First-principles data

cubic GaAl3As4 in P-43m (temp. 600 K) was studied in r2SCAN meta-GGA, where its lattice thermal conductivity equals 21 W m⁻¹ K⁻¹, its isotopically pure lattice thermal conductivity equals 21 W m⁻¹ K⁻¹, its κ_lat (grain size 100 nm) equals 9.6 W m⁻¹ K⁻¹, its lattice thermal diffusivity (D_lat) equals 12 mm²/s, its volumetric heat capacity at constant volume equals 1.76 MJ/(m³ K) and its anharmonic phonon linewidth as a percentage of phonon frequency (weighted by heat capacity) equals 0.81.
orthorhombic AlW2C2 in Immm was studied in HSE06 hybrid DFT, where its lowest optical phonon frequency at Γ (imaginary shown as negative) equals 129.8 1/cm.
Within TASK, triclinic InAlGaAs2Sb in P1 is found to have a theoretical band gap of 1.35 eV.
hexagonal Dy3NiGaS7 in P6_3 was studied in r²SCAN and HSE06, where its low-frequency dielectric constant equals 14.9.